DFT results

Q: What does r²SCAN give for PbBiO2I [C2/m, no. 12]?
A: The formation energy is -1.22 eV/atom.

Q: What does r2SCAN+rVV10 give for LiGeBO4 [R-3, no. 148]?
A: The formation energy is -2.19 eV/atom.

Task: estimate the GGA-PBE result for Ta2VB6 [R-3m, no. 166].
Answer: formation energy -0.67 eV/atom

Task: estimate the r²SCAN result for AlHS2 [Pna21].
Answer: formation energy -0.81 eV/atom

Task: estimate the rev-vdW-DF2 result for β-SnS.
Answer: formation energy -0.53 eV/atom
When SnS (Pnma) is measured, the formation enthalpy is -100 kJ/mol (298 K).

Task: estimate the GGA-PBEsol result for Ba2AsCl [R-3m].
Answer: formation energy -1.73 eV/atom

Q: What does r2SCAN+rVV10 give for LiTiCl4 [Fmmm, no. 69]?
A: The formation energy is -2.00 eV/atom.

Q: What does r²SCAN give for KIrSnH6 [R3m, no. 160]?
A: The formation energy is -0.17 eV/atom.

Q: What does r2SCAN+rVV10 give for K2TlAsS3 [P213]?
A: The formation energy is -0.87 eV/atom.

Task: estimate the LDA result for scheelite-type PbWO4.
Answer: formation energy -2.19 eV/atom
In experiments on it, the formation enthalpy is -1121 kJ/mol (tetragonal).

Task: estimate the r2SCAN+U result for BaLaMnMoO6 [R3, no. 146].
Answer: formation energy -2.78 eV/atom

Q: What does r2SCAN+rVV10 give for LiBF4 [I41/a, no. 88]?
A: The formation energy is -3.16 eV/atom.
Measurements on LiBF4 (P3121) find a formation enthalpy of -1838.4 kJ/mol (298 K).